We ran r2SCAN with HSE06 band edges on the H_i defect in skutterudite CoAs3 (optimal growth conditions for forming the defect) and found that its formation energy with Fermi level at valence band top (charge +1) is 1.73 eV, its formation energy with Fermi level at valence band top (charge 0) is 1.67 eV and its formation energy with Fermi level at valence band top (charge -1) is 2.26 eV.
We ran r2SCAN with HSE06 band edges on interstitial O in BiMg2O2(PO4) (space group Pnma) (in the growth that favours it most) (remark: further charges may be stable) and found that its formation energy with Fermi level at valence band top (charge +1) is 1.81 eV, its formation energy with Fermi level at valence band top (charge 0) is 2.85 eV, its formation energy with Fermi level at valence band top (charge -1) is 5.73 eV and its formation energy with Fermi level at valence band top (charge -2) is 7.93 eV.
We ran r2SCAN+rVV10 with HSE06 band edges on the C_Sb defect in CdAlSbTe (space group #160) (optimal growth conditions for forming the defect) and found that its formation energy with Fermi level at valence band top (charge 0) is 3.17 eV and its formation energy with Fermi level at valence band top (charge -1) is 3.21 eV.
We ran r2SCAN with HSE06 band edges on N on O's site in CaMgP2O7 (space group P-1) (site 2i at 0.22 0.89 0.02, in the growth that favours it most) and found that its formation energy with Fermi level at valence band top (charge +1) is 1.42 eV, its formation energy with Fermi level at valence band top (charge 0) is 2.08 eV and its formation energy with Fermi level at valence band top (charge -1) is 4.47 eV.
We ran r2SCAN with HSE06 band edges on the V_Ag defect in AgInS2 (space group #33) (optimal growth conditions for forming the defect) and found that its formation energy with Fermi level at valence band top (charge +1) is 1.60 eV, its formation energy with Fermi level at valence band top (charge 0) is 1.34 eV and its formation energy with Fermi level at valence band top (charge -1) is 1.43 eV.
We ran r2SCAN+rVV10 with HSE06 band edges on the V_Al defect in InGaAlSb3 (space group #44) (optimal growth conditions for forming the defect) and found that its formation energy with Fermi level at valence band top (charge -1) is 2.37 eV, its formation energy with Fermi level at valence band top (charge -2) is 2.68 eV and its formation energy with Fermi level at valence band top (charge -3) is 3.25 eV.
We ran r2SCAN with HSE06 band edges on the Be_Sn defect in Ag2BeSnS4 (space group #82) (optimal growth conditions for forming the defect) (remark: further charges may be stable) and found that its formation energy with Fermi level at valence band top (charge -2) is 3.58 eV.
When the V_Si defect in CuSi2P3 (space group #9) (4a site at x = 0.01, y = 0.25, z = 0.5, growth conditions giving the lowest defect formation energy) is calculated with r2SCAN with HSE06 band edges, the formation energy with Fermi level at valence band top (charge 0) is 2.29 eV, the formation energy with Fermi level at valence band top (charge -1) is 3.32 eV and the formation energy with Fermi level at valence band top (charge -3) is 5.14 eV.